First-principles data

Calculations on Ga2Pt2YBa (P-3m1) with DFT-r2SCAN (remark: metallic, and in good metals electrons carry most of the heat) yield a bulk over shear modulus of 3.39, a longitudinal sound speed of 3.49 km/s, a transverse sound speed of 1.60 km/s, a mean sound speed of 1.81 km/s, a Debye temperature of 189 K and a minimum lattice thermal conductivity of 0.46 W/(m K). Calculations on the (011) surface of SrZrP2O8 (P-1) (terminated by O (out of 3 O), with 2 O (out of 3 O) and O beneath, from the bulk band edges) with DFT-r2SCAN yield a surface ionization energy of 8.24 eV. Calculations on TaNbAl6 (P4/mmm) (on the lattice of TaNbW6) with DFT-PBEsol yield a lowest optical phonon at the zone centre (negative if imaginary) of -146.2 cm⁻¹. Calculations on the (010) surface of NiMg2La (Cmcm) (NM calculation) with DFT-r2SCAN yield a surface energy of 0.92 J/m2. With DFT-r2SCAN, we obtain for Ca6ZrS8 (Fm-3m) a formation energy of -2.34 eV/atom. Calculations on aluminum thallium sulfate (P-3m1) with DFT-r2SCAN (remark: has imaginary modes; without LO-TO splitting) yield a highest zone-center phonon frequency of 1298 cm-1. Calculations on MnSbS2Cl (C2/m) with DFT-r2SCAN yield a nearest neighbours (Sb–S) of 2.49 Å, a nearest neighbours (Mn–S) of 2.51 Å and a nearest neighbours (Mn–Cl) of 2.54 Å. With PET-MAD-S 1.6 (machine-learned potential), we obtain for a two-dimensional crystal of NbSe2Cl2 (uniaxial strain εyy = +1%, y in-plane and ⊥ shortest lattice vector) an energy relative to the unstrained cell of 0.630 meV/atom and a uniaxial stress, positive in tension of 0.539 N/m. Calculations on Pa2Ba2O7 (Imma) with DFT-r2SCAN yield a nearest neighbours (Pa–O) of 2.10 Å and a nearest neighbours (Ba–O) of 2.57 Å. With DFT-r2SCAN, we obtain for Re6P13 (R-3) a bulk modulus of 185 GPa. With r²SCAN+rVV10 with HSE06 band edges, we obtain for Li on Mg's site in MgHg3Te4 (P-43m) a transition level above valence band (0/-1) of 0.03 eV and a transition level below conduction band (0/-1) of 0.74 eV. Calculations on IrNiSi (Pnma) with DFT-r2SCAN yield a formation energy of -0.55 eV/atom. With DFT-r2SCAN, we obtain for AgSrF4 (I4/mcm) a highest phonon frequency of 480 cm-1, a highest longitudinal phonon frequency at gamma of 471 cm-1, a mean phonon frequency of 219 cm-1, a Debye temperature of the mean phonon frequency of 420 K, a widest phonon gap of 17 cm-1 and a zero point energy of 40.8 meV/atom. With DFT-r2SCAN, we obtain for TiHf2Lu3C4 (P-3m1) a shear modulus of 88 GPa and a Young's modulus of 214 GPa. Calculations on HfPuSr2N4 (P2/m) with DFT-r2SCAN yield a site moments (Pu) of 3.68 μB. With strained cells' stresses (r²SCAN), we obtain for CdAsP (I2_12_12_1) (temperature: 600, bands: hse06, carriers: electrons, doping: 19) a longitudinal modulus, as AMSET was given it of 81 GPa.